When Y2AuAl8 (P4/mmm) is calculated with DFT-r2SCAN, the energy above the ground-state hull is 78 meV/atom, the cohesive energy (E_coh) is 4.07 eV/atom, the DOS at the Fermi level is 0.36 per eV per atom, the unrenormalised electronic heat capacity coefficient is 9.2 mJ/(mol K²), the density is 4.71 g/cm³ and the E_form (SOC) is -0.404 eV/atom. We ran DFT-r2SCAN on Ca6PdAg2 (Immm) and found that its energy above the ground-state hull is 87 meV/atom, its cohesive energy (E_coh) is 2.74 eV/atom, its DOS at the Fermi level is 0.62 per eV per atom, its unrenormalised electronic heat capacity coefficient is 13.23 mJ/(mol K²) and its density is 3.46 g/cm³. When VMnRh2 (P4/mmm) is calculated with DFT-r2SCAN, the energy above the ground-state hull is 60 meV/atom, the cohesive energy (E_coh) is 5.10 eV/atom, the DOS at the Fermi level is 1.09 per eV per atom, the unrenormalised electronic heat capacity coefficient is 10.32 mJ/(mol K²) and the density is 9.49 g/cm³. We ran DFT-r2SCAN on Hf4Se5S (C2/m) and found that its energy above the ground-state hull is 81 meV/atom, its cohesive energy (E_coh) is 5.56 eV/atom, its DOS at the Fermi level is 0.21 per eV per atom, its unrenormalised electronic heat capacity coefficient is 4.9 mJ/(mol K²), its density is 8.55 g/cm³ and its E_form (SOC) is -1.452 eV/atom. When Hf2NbMn9 (R-3m) is calculated with DFT-r2SCAN, the energy above the ground-state hull is 118 meV/atom, the cohesive energy (E_coh) is 4.01 eV/atom, the DOS at the Fermi level is 0.72 per eV per atom, the unrenormalised electronic heat capacity coefficient is 20.5 mJ/(mol K²), the density is 8.59 g/cm³ and the E_form (SOC) is 0.006 eV/atom. When Sc3Mn2PdGe3 (Amm2) is calculated with DFT-r2SCAN, the energy above the ground-state hull is 0.0 meV/atom, the cohesive energy (E_coh) is 4.61 eV/atom, the DOS at the Fermi level is 0.36 per eV per atom, the unrenormalised electronic heat capacity coefficient is 7.74 mJ/(mol K²) and the density is 6.08 g/cm³. We ran DFT-r2SCAN on PbBiMnO6 (P-31c) and found that its energy above the ground-state hull is 110 meV/atom, its cohesive energy (E_coh) is 4.09 eV/atom, its DOS at the Fermi level is 0.23 per eV per atom, its unrenormalised electronic heat capacity coefficient is 4.95 mJ/(mol K²), its density is 8.02 g/cm³ and its E_form (SOC) is -1.186 eV/atom. We ran r2SCAN+rVV10 on Ba2ZnBi6 (C2/m) and found that its energy above the ground-state hull is 85 meV/atom, its cohesive energy (E_coh) is 2.84 eV/atom, its DOS at the Fermi level is 0.47 per eV per atom, its unrenormalised electronic heat capacity coefficient is 10.08 mJ/(mol K²), its density is 9.05 g/cm³ and its E_form (SOC) is -0.478 eV/atom. We ran DFT-r2SCAN on Hf6FeGa2 (P-62m) and found that its energy above the ground-state hull is 33 meV/atom, its cohesive energy (E_coh) is 5.71 eV/atom, its DOS at the Fermi level is 1.00 per eV per atom, its unrenormalised electronic heat capacity coefficient is 21.33 mJ/(mol K²), its density is 12.19 g/cm³ and its E_form (SOC) is -0.326 eV/atom. When Ca2AuZn3 (Cm) is calculated with DFT-r2SCAN, the energy above the ground-state hull is 10 meV/atom, the cohesive energy (E_coh) is 2.48 eV/atom, the DOS at the Fermi level is 0.55 per eV per atom, the unrenormalised electronic heat capacity coefficient is 7.86 mJ/(mol K²), the density is 6.27 g/cm³ and the E_form (SOC) is -0.488 eV/atom. We ran DFT-r2SCAN on Chevrel-type NpMo6Se8 and found that its energy above the ground-state hull is 0.0 meV/atom, its cohesive energy (E_coh) is 4.71 eV/atom, its DOS at the Fermi level is 0.55 per eV per atom, its unrenormalised electronic heat capacity coefficient is 19.5 mJ/(mol K²), its density is 7.66 g/cm³ and its E_form (SOC) is -0.806 eV/atom. We ran DFT-r2SCAN on Ta4Fe7Ge6 (Im-3m) and found that its energy above the ground-state hull is 105 meV/atom, its cohesive energy (E_coh) is 5.27 eV/atom, its DOS at the Fermi level is 0.41 per eV per atom, its unrenormalised electronic heat capacity coefficient is 16.3 mJ/(mol K²), its density is 10.97 g/cm³ and its E_form (SOC) is -0.105 eV/atom. When Ba6PdAu2 (Pnnm) is calculated with DFT-r2SCAN, the energy above the ground-state hull is 0.0 meV/atom, the cohesive energy (E_coh) is 3.11 eV/atom, the DOS at the Fermi level is 0.63 per eV per atom, the unrenormalised electronic heat capacity coefficient is 13.41 mJ/(mol K²), the density is 5.09 g/cm³ and the E_form (SOC) is -0.527 eV/atom. When Pr4CuBr5 (C2/m) is calculated with r2SCAN+rVV10, the energy above the ground-state hull is 7 meV/atom, the DOS at the Fermi level is 0.42 per eV per atom, the unrenormalised electronic heat capacity coefficient is 10.0 mJ/(mol K²) and the density is 5.42 g/cm³. We ran DFT-r2SCAN on SrPd5Ge2 (Immm) and found that its energy above the ground-state hull is 4 meV/atom, its cohesive energy (E_coh) is 4.38 eV/atom, its DOS at the Fermi level is 0.41 per eV per atom, its unrenormalised electronic heat capacity coefficient is 7.76 mJ/(mol K²) and its density is 8.87 g/cm³. We ran DFT-r2SCAN on Mg4Au5Zn (P4/mmm) and found that its energy above the ground-state hull is 2 meV/atom, its cohesive energy (E_coh) is 3.08 eV/atom, its DOS at the Fermi level is 0.26 per eV per atom, its unrenormalised electronic heat capacity coefficient is 6.1 mJ/(mol K²), its density is 11.14 g/cm³ and its E_form (SOC) is -0.542 eV/atom.